r²SCAN predicts that CaH4C4O6 (calcium tartrate) in C222_1 (at a temperature of 300 K) has a wavenumber below which vibrational modes carry 50% of the heat current of 64 1/cm.